Simulation summary

According to r²SCAN+U, with PBEsol+U's ε∞, Ba8V7O22 (barium vanadium oxide) in R-3m has a maximum zone-center phonon frequency with LO-TO splitting of 930 1/cm.